DFT-r2SCAN gives tetragonal In9 Mg2 Sn1 [No. 123] (remark: metallic, and in good metals electrons carry most of the heat) a B/G of 5.57, a longitudinal sound velocity of 2.90 km s⁻¹, a transverse sound velocity of 1.10 km s⁻¹, a mean sound velocity v$_{m}$ of 1.25 km s⁻¹, a characteristic Debye temperature Θ of 127 K and a κ$_{ph}$,min of 0.33 W m⁻¹ K⁻¹. DFT-r2SCAN gives hexagonal Al12 Cu7 Mg2 [No. 174] (remark: metallic, and in good metals electrons carry most of the heat) a B/G of 2.44, a longitudinal sound velocity of 5.51 km s⁻¹, a transverse sound velocity of 2.84 km s⁻¹, a mean sound velocity v$_{m}$ of 3.18 km s⁻¹, a characteristic Debye temperature Θ of 385 K and a κ$_{ph}$,min of 1.0 W m⁻¹ K⁻¹. DFT-r2SCAN gives tetragonal Au2 Pd5 Zn1 [No. 139] (remark: metallic, and in good metals electrons carry most of the heat) a B/G of 3.45, a longitudinal sound velocity of 4.23 km s⁻¹, a transverse sound velocity of 1.93 km s⁻¹, a mean sound velocity v$_{m}$ of 2.18 km s⁻¹, a characteristic Debye temperature Θ of 261 K and a κ$_{ph}$,min of 0.73 W m⁻¹ K⁻¹. DFT-r2SCAN gives orthorhombic Ag1 Ni1 Sn4 Sr2 [No. 38] (remark: metallic, and in good metals electrons carry most of the heat) a B/G of 2.00, a longitudinal sound velocity of 3.79 km s⁻¹, a transverse sound velocity of 2.07 km s⁻¹, a mean sound velocity v$_{m}$ of 2.31 km s⁻¹, a characteristic Debye temperature Θ of 232 K and a κ$_{ph}$,min of 0.50 W m⁻¹ K⁻¹. r2SCAN+U gives LiNbO3-type LiUO$_{3}$ a B/G of 1.55, a longitudinal sound velocity of 4.76 km s⁻¹, a transverse sound velocity of 2.80 km s⁻¹, a mean sound velocity v$_{m}$ of 3.11 km s⁻¹, a characteristic Debye temperature Θ of 395 K and a κ$_{ph}$,min of 1.1 W m⁻¹ K⁻¹. DFT-r2SCAN gives Pd2Cu2AgAu2 [C2/m] (remark: metallic, and in good metals electrons carry most of the heat) a B/G of 4.25, a longitudinal sound velocity of 3.92 km s⁻¹, a transverse sound velocity of 1.66 km s⁻¹, a mean sound velocity v$_{m}$ of 1.88 km s⁻¹, a characteristic Debye temperature Θ of 226 K and a κ$_{ph}$,min of 0.66 W m⁻¹ K⁻¹. DFT-r2SCAN gives BaMg2Ir2 [I4/mmm] (remark: metallic, and in good metals electrons carry most of the heat) a B/G of 2.12, a longitudinal sound velocity of 3.78 km s⁻¹, a transverse sound velocity of 2.03 km s⁻¹, a mean sound velocity v$_{m}$ of 2.27 km s⁻¹, a characteristic Debye temperature Θ of 241 K and a κ$_{ph}$,min of 0.55 W m⁻¹ K⁻¹. r2SCAN+rVV10 predicts that trigonal Cd1 Hg1 S2 [No. 156] has a B/G of 4.30, a longitudinal sound velocity of 3.63 km s⁻¹, a transverse sound velocity of 1.53 km s⁻¹, a mean sound velocity v$_{m}$ of 1.73 km s⁻¹, a characteristic Debye temperature Θ of 175 K and a κ$_{ph}$,min of 0.43 W m⁻¹ K⁻¹.